First-principles data

r2SCAN+rVV10 predicts that Hg3MgTe4 (space group Pmn21) has a modulus of elasticity in shear of 12.5 GPa, an elastic modulus of 34.1 GPa, a ν of 0.36, a mass density of 6.86 g/cm3, a bulk modulus under hydrostatic loading of 41.4 GPa and a universal elastic anisotropy index of 0.35.